orthorhombic Cu3Pd5 (Cmmm) was studied in DFT-r2SCAN, where its interband ε2 (3 eV) equals 9.6 and its interband ε2 (5 eV) equals 6.3.

Within the learned potential PET-OMATPES, at its own relaxed structure and not DFT's, orthorhombic PdFeW2 (Pmma) is found to have a volume in a learned potential, at its own relaxed structure of 15.08 Å³ per atom, a formation energy in a learned potential, at its own relaxed structures of 0.014 eV per atom and an energy above rivals in a learned potential, at its own relaxed structures of 79 meV per atom.

Al on the Zn site in monoclinic In2ZnCu2S5 (Cm) (in the growth that favours it most) was studied in r2SCAN with HSE06 band edges, where its formation energy with Fermi level in mid gap equals 0.19 eV.

Within DFT-r2SCAN, monoclinic WAuCuTe4 (P2_1/m) is found to have a net magnetic moment of 0.00 μB per atom.

KSrVO4 (P212121) (at 600 K) was studied in DFT-r2SCAN, where its cubic forces at classical thermal displacements percent of harmonic equals 22 and its tunnelling percent of conductivity equals 52.

Within SOGGA11, CaSiSeO6 (P312) (on the lattice of CaGeSeO6) is found to have a mean electronic relative permittivity of 3.317, a long-wavelength refractive index (mean over directions) of 1.821 and a birefringence (extraordinary less ordinary index) of -0.229.

Within vdW-DF2, tetragonal magnesium zirconium trioxide (P4mm) is found to have a mean electron effective mass of 0.45 electron masses.

Ru vacancy diffusion in hexagonal Ru7Ta (P-6m2) (path: the easiest that leads in all three directions) was studied in r2SCAN on a learned potential's paths, where its migration barrier in all three directions equals 1.80 eV.

a (001)-oriented monoclinic Pd6Sr2As surface (C2/m) was studied in RPA, on RPBE's structures, where its adsorption energy of H in the RPA equals -0.66 eV, its adsorption energy of CO in the RPA equals -1.54 eV and its adsorption energy of H less that of CO in the RPA equals 0.88 eV.

Within r2SCAN+U, monoclinic CoTlF5 (C2/c) (remark: has imaginary modes) is found to have a most imaginary phonon frequency of -22 cm-1, a highest phonon frequency of 580 cm-1 and a highest longitudinal phonon frequency at gamma of 580 cm-1.

orthorhombic Pd2Ti (Immm) was studied in DFT-r2SCAN, where its resistivity times mean free path along worst axis equals 20.1 ×10⁻¹⁶ Ω m².

Al2O3–La2O3–Y2O3 glass (64 mol% Al2O3, 18 mol% La2O3, 18 mol% Y2O3) was studied in r2SCAN+rVV10 (remark: a learned potential made the glass; this method failed its lab check; its conductivities tend to be low), where its Allen-Feldman thermal conductivity (600 K) equals 1.10 W/(m K).